AlAgNi (space group I4mm, tetragonal) by BLYP → density of states within about 0.2 eV of the Fermi energy 0.402 states/eV per atom, avg. Fermi velocity vF 7.233 10⁵ m/s
WNbC (space group P4/nmm, tetragonal) by PBEsol → density of states within about 0.2 eV of the Fermi energy 0.472 states/eV per atom, modulus of rigidity (Hill average) 158.6 GPa, Young's modulus (Voigt–Reuss–Hill average) 403.6 GPa, elastic stiffness constant C11 476.8 GPa, elastic stiffness constant C12 190.4 GPa, elastic stiffness constant C13 194.4 GPa
PtNiAl3 (space group P3m1) by PBEsol → density of states within about 0.2 eV of the Fermi energy 0.207 states/eV per atom, modulus of rigidity (Hill average) 81.54 GPa, Young's modulus (Voigt–Reuss–Hill average) 207.3 GPa, elastic stiffness constant C11 245.3 GPa, elastic stiffness constant C12 103.1 GPa, elastic stiffness constant C13 88.22 GPa
HfTiCO (space group P4/mmm, tetragonal) by PBEsol → density of states within about 0.2 eV of the Fermi energy 0.390 states/eV per atom, avg. Fermi velocity vF 6.268 10⁵ m/s, modulus of rigidity (Hill average) 155.9 GPa, Young's modulus (Voigt–Reuss–Hill average) 388.6 GPa, elastic stiffness constant C11 468.7 GPa, elastic stiffness constant C12 231.9 GPa
W3Ta (space group P42/mmc) by PBEsol → density of states within about 0.2 eV of the Fermi energy 0.643 states/eV per atom, modulus of rigidity (Hill average) 113.2 GPa, Young's modulus (Voigt–Reuss–Hill average) 300.3 GPa, elastic stiffness constant C11 560.9 GPa, elastic stiffness constant C12 158.6 GPa, elastic stiffness constant C13 159.6 GPa
Al2CGe (space group P6_3/mmc, hexagonal) by AM05 (remark: doubtful) → density of states within about 0.2 eV of the Fermi energy 0.114 states/eV per atom
L12 ScPd3 (space group Pm-3m) by LDA → density of states within about 0.2 eV of the Fermi energy 0.691 states/eV per atom, avg. Fermi velocity vF 3.679 10⁵ m/s
L12 Ag3Mg (space group Pm-3m) by LDA → density of states within about 0.2 eV of the Fermi energy 0.277 states/eV per atom, avg. Fermi velocity vF 11.97 10⁵ m/s
PdTiMoS6 (space group Cm), sheet, 2 layers by r2SCAN+rVV10 → density of states within about 0.2 eV of the Fermi energy 0.201 states/eV per atom
Mo (molybdenum) by PW91 → density of states within about 0.2 eV of the Fermi energy 0.626 states/eV per atom, avg. Fermi velocity vF 7.977 10⁵ m/s
HfZrN2 (space group R-3m, rhombohedral) by r2SCAN → density of states within about 0.2 eV of the Fermi energy 0.304 states/eV per atom, avg. Fermi velocity vF 8.349 10⁵ m/s
rock-salt ZrC (space group Fm-3m), +3.38% shear strain between [110] and [001] by LDA → density of states within about 0.2 eV of the Fermi energy 0.153 states/eV per atom, avg. Fermi velocity vF 5.385 10⁵ m/s, energy relative to the unstrained structure 7.178 meV per atom, shearing stress (τ) 5.408 GPa
purple plague (gold dialuminide) (space group Fm-3m, cubic), at 10 GPa by r2SCAN → density of states within about 0.2 eV of the Fermi energy 0.283 states/eV per atom, avg. Fermi velocity vF 11.27 10⁵ m/s, direction-averaged Drude plasma frequency 7.862 eV, product of resistivity and electron mean free path, averaged over directions 9.824 10⁻¹⁶ Ω m²
hcp metallic silver (space group P6_3/mmc, hexagonal), +3% uniaxial strain along [1-100] by revPBE → density of states within about 0.2 eV of the Fermi energy 0.288 states/eV per atom, avg. Fermi velocity vF 13.40 10⁵ m/s, direction-averaged Drude plasma frequency 8.900 eV, product of resistivity and electron mean free path, averaged over directions 8.716 10⁻¹⁶ Ω m², uniaxial stress σ (positive in tension) 2.476 GPa; vs observed: unstrained Ag (Fm-3m): plasma energy 9.17 eV (Drude fit to measured dielectric function)
shandite Sn2Ni3S2, at 2.5 GPa by PBEsol → density of states within about 0.2 eV of the Fermi energy 0.498 states/eV per atom
TaN (tantalum(III) nitride) (space group P6_3/mmc, hexagonal), on the lattice of MoN by AM05 → density of states within about 0.2 eV of the Fermi energy 0.260 states/eV per atom, avg. Fermi velocity vF 5.026 10⁵ m/s